DFT results

compound & space group & system & functional & remark & result \\
\hline
Sc-Fe compound ScFe & Pm-3m, No. 221 & - & DFT-r2SCAN & - & magnetic moment 0.74 μB per atom \\
Zr-Ga compound Zr2Ga3 & Fdd2, No. 43 & (111)-oriented surface, ZrGa termination above Zr & DFT-r2SCAN & - & work function 4.07 eV \\
Sr4CoO6 (strontium cobalt oxide) & R-3c, No. 167 & (10-11)-oriented surface, spin polarization neglected & r2SCAN+rVV10 & - & surface energy 1.47 J/m² \\
antimony(III) sulfate & R-3c, No. 167 & - & DFT-r2SCAN & - & electron mass (in the ab plane) 1.4 m_e; electron mass (along c) 1.5 m_e \\
stannite Cu2HgSnTe4 & - & Ta at infinite dilution & r2SCAN+rVV10 & it replaces Sn; with a chemical potential of -0.5 eV for the replaced atom & heat of solution from its element 0.55 eV \\
ScCo2IrB (scandium cobalt iridium boride) & P4/mmm, No. 123 & - & DFT-r2SCAN & - & unscreened plasma energy of free electrons 2.96 eV; least unscreened plasma energy over polarisations 2.50 eV; lowest plasmon 15.28 eV; sunlight absorbed by an opaque piece 49 %; daylight through a 10 nm film 22 %; width of hyperbolic range 0.00 eV \\
Y6Rh2AlIn5Ge4 & Amm2 & - & GAM & doubtful: it includes the strain energy of another functional's geometry & energy of mixing from Y3RhAl3Ge2 and Y3RhIn3Ge2 in the P-62m structure 6.825 meV/atom \\
GaAl2P3 & Cc & - & DFT-r2SCAN & - & highest phonon frequency 484 cm-1; highest longitudinal phonon frequency at gamma 484 cm-1; mean phonon frequency 289 cm-1; Debye temperature of the mean phonon frequency 555 K; widest phonon gap 27 cm-1; zero point energy 53.8 meV/atom \\
palladium & - & point defect As(Pd), sublattice concentration 1/27 & optB88-vdW & - & substitution energy -0.97 eV \\
Sr3Ni2Cu2Sb4 (strontium nickel copper antimonide) & P-3m1, No. 164 & - & r2SCAN+rVV10 & - & mean interband ε2 from 800 to 2500 nm 12 \\
ZnNb6S8 (zinc niobium sulfide) & P-3, No. 147 & - & DFT-r2SCAN & - & interband ε2 (0.5 eV) 6.4; interband ε2 (0.75 eV) 6.8; interband ε2 (1 eV) 5.6; interband ε2 (1.25 eV) 14; interband ε2 (1.5 eV) 20; interband ε2 (2 eV) 12 \\
chalcopyrite MgGeAs2(100) deposited on tetragonal MgSiAs2(100), fit 3 & - & - & r2SCAN+rVV10 & - & work of separation 2.54 J/m²; shortest distance across 2.43 Å; interface dipole -0.29 eV \\
Mg5InAl2 & I4/mcm & - & DFT-r2SCAN & - & absorption of a small sphere in water (400 to 700 nm) 7.5 μm²/μm³; absorption of a small sphere in water (700 to 1350 nm) 1.8 μm²/μm³ \\
Sc8CrCo15 & R-3m & double counting: fixed, bands: pbesol, kelvin: 600 & PBEsol+DMFT at 600 K with a fixed double counting & - & magnetic ions' share of the states at the poorer edge of the gap by DMFT, taken as 0 if there is no gap or a wide band sets it 0.00 % \\
Mg-Fe-Pd-Pt compound MgFePdPt & Pmma, No. 51 & ordered Pmma structure with 75% unlike-atom pairs & PBEsol+DMFT & - & calculated band gap 0.00 eV \\
Li2AgF3 & P-3m1 & at 4.5 GPa & LAK & - & onset of strong absorption (10 per μm) 4.474 eV; reflectance at 589 nm 6.733 %; refractive index at 589 nm 1.701; extinction coefficient at 589 nm 0.000; refractive index at 193 nm 1.614; extinction coefficient at 193 nm 0.601 \\